Simulation summary

| Formula | Space group | System | Theory | Remark | Result |
|---|---|---|---|---|---|
| a-HfSiO4 covered by crystalline TaZrN2, interfacial oxygen 4.5 nm⁻² | - | - | r²SCAN with HSE06 band edges | a learned potential made the glass; doubtful | p-SBH 3.956 eV |
| Y2LaK3Te6 | C2/m, monoclinic | - | r²SCAN+rVV10 | - | number of electrons in occupied 3p states per K atom 6.0; VBM-referenced center of mass of the occupied K 3p partial DOS -13.63 eV; number of electrons in occupied 5d states per La atom 1.8; number of electrons in occupied 4f states per La atom 0.2; VBM-referenced center of mass of the occupied La 4f partial DOS -0.91 eV; number of electrons in occupied 4d states per Y atom 1.8 |
| GaPd5As | P4/mmm, tetragonal | (001)-oriented surface | r2SCAN | - | electron work function 5.23 eV |
| Cs2ZnF4 | I4/mmm | - | r2SCAN | - | electric field gradient V_zz at Cs 1.79 ×10²¹ V/m²; quadrupole asymmetry parameter for cesium 0.00; magnitude of e²qQ/h at the Cs site 0.148 MHz; Cs NQR frequency ν_NQR (highest line) 0.032 MHz; electric field gradient V_zz at Zn -5.64 ×10²¹ V/m²; quadrupole asymmetry parameter for zinc 0.00 |
| CsGaHP3O10 | P2/c | - | HSE06 | - | calculated E_g (direct) 7.01 eV; calculated band gap in the presence of spin-orbit coupling 7.01 eV |
| orthorhombic OsB2 | - | - | r2SCAN | - | root-mean-square displacement of osmium atoms along a at 298 K 0.052 Å; rms displacement of Os along the b axis at 298 K 0.049 Å; u_rms,∥c(Os, 298 K) 0.040 Å; root-mean-square displacement of boron atoms along a at 298 K 0.063 Å; rms displacement of B along the b axis at 298 K 0.059 Å; u_rms,∥c(B, 298 K) 0.059 Å |
| Ag3TeSe3Br | R3m, rhombohedral | - | PBEsol | - | formation energy -0.11 eV per atom |
| V3Si(100) [Pm-3n] contact on Ba2ZnBi2(010) [Ibam] | - | - | r²SCAN+rVV10 with HSE06 band edges | this method failed a lab check: a barrier's change between two metals on one substrate | n-SBH 0.12 eV; p-SBH -0.09 eV |
| IrRh3Sr8O16 | I-4, tetragonal | - | r2SCAN | - | magnetization 0.12 T; spin polarization ratio at the Fermi level -100 % |
| RuW | Pmma, orthorhombic | - | PET-OMat-S (machine-learned potential) | - | volume per atom 15.0 Å^3/atom |
| Fm-3m MgS(100) on I-42m Cu2ZnSiTe4(001) | - | - | r²SCAN+rVV10 | - | work of separation W_sep 0.470 J m⁻²; minimum distance across the interface d_min 2.28 Å; interface dipole (ID) -0.852 eV |
| Ni5Co4 | I4/mmm, tetragonal | - | r²SCAN + spin-orbit coupling | - | magnetization due to electron spin 1.33 T |
| cyclotriborazane (B3N3H12) | - | - | r²SCAN+rVV10 shifted to the HSE06 gap | - | refractive index along the a axis at 589 nm 1.59; refractive index n along [010] at λ = 589 nm 1.55; index of refraction for c-polarized light (589 nm) 1.56 |
| W4Mo5Cr | P4/mmm | - | r2SCAN | - | calculated bandgap 0.00 eV |
| SrRuGa3 | C2/m | - | r2SCAN | - | strontium 4d density of states at the Fermi energy per eV per strontium atom 0.093; ruthenium 4d density of states at the Fermi energy per eV per ruthenium atom 0.10; gallium 4s density of states at the Fermi energy per eV per gallium atom 0.003; gallium 4p density of states at the Fermi energy per eV per gallium atom 0.051 |
| VCrMnSi | F-43m | - | r2SCAN | - | calculated bandgap 0.00 eV |